Computed values

ZnEuCsSe$_{3}$ (space group Cmcm) was studied in r2SCAN+rVV10, where its conventional cell volume (24 atoms) equals 738.0 Å³.
Within r²SCAN, Ga$_{6}$Cu$_{6}$Y (space group Immm) is found to have a unit-cell volume of 371.8 Å³ and a number of atoms in the cell of 26.
Within SevenNet-0 (machine-learned potential), Sr$_{2}$GeTe$_{3}$ (space group P$\bar{3}$m1) is found to have a cell volume V of 407.7 Å³ and a number of formula units Z of 2.
Nb$_{2}$Hf$_{3}$Sb$_{3}$ (space group I4cm) was studied in r²SCAN, where its unit-cell volume equals 665.9 Å³ and its number of atoms in the cell equals 32.
ZrHfSi$_{2}$O$_{8}$ (space group Pmmm) was studied in SevenNet-0 (machine-learned potential), where its volume of the unit cell equals 128.4 Å³ and its number of formula units Z equals 1.
Cu$_{4}$BaAs$_{2}$ (space group R$\bar{3}$m) was studied in r²SCAN, where its cell volume (hexagonal axes) equals 375.5 Å³ and its number of formula units Z equals 3.
Within r²SCAN, Ti3GeN (space group Cmcm) is found to have a unit-cell volume (Z = 4) of 267.4 Å³ and a volume per atom of 13.37 Å³.
chalcopyrite BeGeAs$_{2}$ was studied in HSE, where its unit cell volume (16 atoms) equals 315.5 Å³ and its volume per atom equals 19.72 Å³.
Within r²SCAN, Hf$_{8}$C$_{5}$N$_{3}$ (space group R$\bar{3}$m) is found to have a unit cell volume (hexagonal axes, 48 atoms) of 584.2 Å³.
Within GGA-PBEsol, TiW6Re3 (space group P4/mmm) is found to have a conventional cell volume of 152.9 Å³ and a number of atoms in the cell of 10.
Sb$_{2}$SeTe$_{2}$ (space group R3m) was studied in DFT-LDA, where its unit cell volume (hexagonal axes, Z = 3) equals 438.3 Å³ and its volume per atom equals 29.22 Å³.
CoSn2 (space group Fm-3m) was studied in WC, where its unit cell volume equals 229.6 Å³ and its number of formula units Z equals 4.